{"compound": "La2FeGe4", "space_group": "Amm2", "system": "double counting: fixed, kelvin: 600", "method": "PBEsol+DMFT at 600 K with a fixed double counting", "magnetic-ion character at the poorer band edge in DMFT, set to 0 if gapless or if a wide band determines the gap [%]": 0.00}
{"compound": "hexagonal AlMn2C", "space_group": "P6_3/mmc, #194", "system": "j: 0.88, double counting: fixed, bands: r2scan, kelvin: 600", "method": "r²SCAN+DMFT at 600 K with J = 0.88 eV and a fixed double counting", "magnetic-ion character at the poorer band edge in DMFT, set to 0 if gapless or if a wide band determines the gap [%]": 0.00}
{"compound": "orthorhombic NiCuCa2N2", "space_group": "Pmmm, #47", "method": "r²SCAN+DMFT at 600 K", "magnetic-ion character at the poorer band edge in DMFT, set to 0 if gapless or if a wide band determines the gap [%]": 0.00}
{"compound": "MnTcO3", "space_group": "R3c", "system": "double counting: following, bands: pbesol, kelvin: 600", "method": "PBEsol+DMFT at 600 K", "magnetic-ion character at the poorer band edge in DMFT, set to 0 if gapless or if a wide band determines the gap [%]": 72}
{"compound": "cubic PdFe3", "space_group": "Fm-3m, #225", "system": "double counting: fixed, bands: r2scan, kelvin: 600", "method": "r²SCAN+DMFT at 600 K with a fixed double counting", "magnetic-ion character at the poorer band edge in DMFT, set to 0 if gapless or if a wide band determines the gap [%]": 0.00, "mean persistent Fe moment (DMFT) [Bohr magnetons]": 2.30}
{"compound": "tetragonal Rh3Fe13", "space_group": "P4/mmm, #123", "method": "PBEsol+DMFT at 600 K with a fixed double counting", "magnetic-ion character at the poorer band edge in DMFT, set to 0 if gapless or if a wide band determines the gap [%]": 0.00}
{"compound": "hexagonal Mn3MoNbZr", "space_group": "P6_3mc, #186", "system": "double counting: fixed, bands: r2scan, kelvin: 600", "method": "r²SCAN+DMFT at 600 K with a fixed double counting", "magnetic-ion character at the poorer band edge in DMFT, set to 0 if gapless or if a wide band determines the gap [%]": 0.00}
{"compound": "hexagonal Ti3HgN2", "space_group": "P6_3/mmc, #194", "method": "PBEsol+DMFT at 600 K", "magnetic-ion character at the poorer band edge in DMFT, set to 0 if gapless or if a wide band determines the gap [%]": 0.00}
{"compound": "tetragonal Co4Fe3Si", "space_group": "I4/mmm, #139", "method": "r²SCAN+DMFT at 600 K with a fixed double counting", "magnetic-ion character at the poorer band edge in DMFT, set to 0 if gapless or if a wide band determines the gap [%]": 0.00}
{"compound": "tetragonal AlMn6Ti4Ge", "space_group": "I4mm, #107", "method": "PBEsol+DMFT at 600 K with a fixed double counting", "magnetic-ion character at the poorer band edge in DMFT, set to 0 if gapless or if a wide band determines the gap [%]": 0.00}
{"compound": "orthorhombic GaTi4N2", "space_group": "Cmcm, #63", "method": "r²SCAN+DMFT at 600 K", "magnetic-ion character at the poorer band edge in DMFT, set to 0 if gapless or if a wide band determines the gap [%]": 0.00}
{"compound": "cubic Ga3Co4Ge", "space_group": "Im-3m, #229", "system": "double counting: fixed, bands: pbesol, kelvin: 600", "method": "PBEsol+DMFT at 600 K with a fixed double counting", "magnetic-ion character at the poorer band edge in DMFT, set to 0 if gapless or if a wide band determines the gap [%]": 0.00}
{"compound": "orthorhombic Fe2Lu3Si3", "space_group": "Cmcm, #63", "method": "PBEsol+DMFT at 600 K with a fixed double counting", "magnetic-ion character at the poorer band edge in DMFT, set to 0 if gapless or if a wide band determines the gap [%]": 0.00}
{"compound": "cubic CoMn3Ge", "space_group": "P2_13, #198", "system": "double counting: fixed, bands: r2scan, kelvin: 600", "method": "r²SCAN+DMFT at 600 K with a fixed double counting", "magnetic-ion character at the poorer band edge in DMFT, set to 0 if gapless or if a wide band determines the gap [%]": 0.00}
{"compound": "orthorhombic Fe3NS2", "space_group": "Cmc2_1, #36", "system": "double counting: fixed, bands: pbesol, kelvin: 600", "method": "PBEsol+DMFT at 600 K with a fixed double counting", "magnetic-ion character at the poorer band edge in DMFT, set to 0 if gapless or if a wide band determines the gap [%]": 0.00, "mean persistent Fe moment (DMFT) [Bohr magnetons]": 2.77}
{"compound": "full-Heusler VCo2Si", "method": "PBEsol+DMFT at 600 K with a fixed double counting", "magnetic-ion character at the poorer band edge in DMFT, set to 0 if gapless or if a wide band determines the gap [%]": 0.00}
{"compound": "Ti3MoIr2", "space_group": "Cmmm", "method": "r²SCAN+DMFT at 600 K with a fixed double counting", "magnetic-ion character at the poorer band edge in DMFT, set to 0 if gapless or if a wide band determines the gap [%]": 0.00}
{"compound": "cubic GaFeTiLi", "space_group": "F-43m, #216", "system": "double counting: fixed, bands: r2scan, kelvin: 600", "method": "r²SCAN+DMFT at 600 K with a fixed double counting", "magnetic-ion character at the poorer band edge in DMFT, set to 0 if gapless or if a wide band determines the gap [%]": 0.00}
{"compound": "CrMn7BeAl3B8", "space_group": "Pmm2", "system": "double counting: fixed, bands: pbesol, kelvin: 600", "method": "PBEsol+DMFT at 600 K with a fixed double counting", "magnetic-ion character at the poorer band edge in DMFT, set to 0 if gapless or if a wide band determines the gap [%]": 0.00}
{"compound": "tetragonal Ni11Sb", "space_group": "P4/nmm, #129", "system": "double counting: fixed, bands: r2scan, kelvin: 600", "method": "r²SCAN+DMFT at 600 K with a fixed double counting", "magnetic-ion character at the poorer band edge in DMFT, set to 0 if gapless or if a wide band determines the gap [%]": 0.00}
{"compound": "orthorhombic Pd7V2Te2", "space_group": "Amm2, #38", "system": "double counting: fixed, bands: pbesol, kelvin: 600", "method": "PBEsol+DMFT at 600 K with a fixed double counting", "magnetic-ion character at the poorer band edge in DMFT, set to 0 if gapless or if a wide band determines the gap [%]": 0.00}
{"compound": "trigonal BeMn6Nb6Si3As2", "space_group": "P321, #150", "method": "r²SCAN+DMFT at 600 K with a fixed double counting", "magnetic-ion character at the poorer band edge in DMFT, set to 0 if gapless or if a wide band determines the gap [%]": 0.00}
{"compound": "Cs2CoSe2", "space_group": "Ibam", "method": "PBEsol+DMFT at 600 K with a fixed double counting", "magnetic-ion character at the poorer band edge in DMFT, set to 0 if gapless or if a wide band determines the gap [%]": 48}
{"compound": "cubic MnTi7C8", "space_group": "Fm-3m, #225", "system": "double counting: fixed, bands: r2scan, kelvin: 600", "method": "r²SCAN+DMFT at 600 K with a fixed double counting", "magnetic-ion character at the poorer band edge in DMFT, set to 0 if gapless or if a wide band determines the gap [%]": 0.00}